Calculated properties

orthorhombic V2Ru2Co3Pt in Fmmm was studied in AM05 (remark: doubtful: it includes the strain energy of another functional's geometry), where its alloy formation enthalpy from the P4/mmm parent compounds VRuPt2 and VRuCo2 equals 8.777 meV per atom.